Formula & Space group & Method & Result \\
\hline
barium antimonate (BaSb$_{2}$O$_{6}$) & C2/c & SevenNet-0 (machine-learned potential) & conventional cell volume (Z = 4) 577.2 Å³ \\
rock-salt YSb & Fm-3m & AM05 & conventional cell volume 229.7 Å³; number of atoms in the cell 8 \\
BiMg2FeO6 & R3 & DFT (r2SCAN) & volume of the unit cell (hexagonal axes, Z = 3) 333.0 Å³ \\
mercuric fluoride (HgF$_{2}$) & Fm-3m & PBEsol+D3(BJ) & unit cell volume (12 atoms) 168.1 Å³ \\
PbMnTeO$_{6}$ & P312 & r²SCAN+U & cell volume 122.8 Å³; number of atoms in the cell 9 \\
KAg$_{2}$PCl$_{6}$ & R3 & HSE06+D3 & unit-cell volume (hexagonal axes) 1009 Å³; number of atoms in the cell 30 \\
IrNiSi$_{2}$ & P4mm & RPBE & unit cell volume 52.70 Å³; number of formula units Z 1 \\
Pd$_{8}$In$_{3}$Sn & P-6m2 & DFT (r2SCAN) & unit cell volume (12 atoms) 201.0 Å³ \\
orthorhombic Sb2Se3 & Pnma & r²SCAN+D3(BJ) & cell volume V 554.3 Å³; number of atoms in the cell 20 \\
Ba2LaIn4B4N4 & P-6m2 & DFT (r2SCAN) & cell volume V 316.4 Å³; number of formula units Z 1 \\
B1 magnesium selenide & - & SCAN & volume of the unit cell 162.3 Å³; number of formula units Z 4 \\
wurtzite cadmium selenide & - & SCAN & unit cell volume 114.7 Å³; number of formula units Z 2 \\
Ca$_{3}$Pd$_{4}$Si$_{4}$ & I4/mmm & DFT (r2SCAN) & cell volume (22 atoms) 418.4 Å³ \\
orthorhombic B2 Ir2 Pr1 & #70 & DFT (r2SCAN) & conventional cell volume (Z = 8) 605.6 Å³ \\
Au$_{3}$Pd & Pmm2 & DFT (r2SCAN) & volume of the conventional unit cell (Z = 1) 67.48 Å³; volume per atom 16.87 Å³ \\
Co$_{2}$PdPtNi$_{8}$ & C2/m & EAM (force field) & unit cell volume 275.0 Å³; number of atoms in the cell 24 \\
Ga$_{3}$P$_{2}$As & I-4m2 & MACE-MPA-0+D3(BJ) (machine-learned potential) & cell volume V 253.1 Å³; number of formula units Z 2 \\
Na$_{2}$WSe$_{4}$ & Fd-3m & PET-MAD-S 1.6 (machine-learned potential) & cell volume V (Z = 8) 1558 Å³ \\
RhRuO$_{4}$ & I4$_{1}$md & DFT (r2SCAN) & cell volume V (24 atoms) 249.8 Å³ \\
HP-rubidium triborate & - & DFT (r2SCAN) & unit cell volume 780.5 Å³; number of formula units Z 8 \\
Fe$_{6}$TlGe & P4/mmm & DFT (r2SCAN) & unit cell volume 106.3 Å³; number of atoms in the cell 8 \\
Cd$_{7}$ZnS$_{7}$Se & R3m & Stillinger-Weber (force field) & cell volume V (hexagonal axes) 1180 Å³; number of formula units Z 3 \\
Cs$_{2}$Cd$_{2}$O$_{3}$ & P2$_{1}$/c & SCAN & unit-cell volume (14 atoms) 287.4 Å³; volume per atom 20.53 Å³ \\
L12 PtNi$_{3}$ & - & MEAM (force field) & cell volume V (Z = 1) 47.83 Å³ \\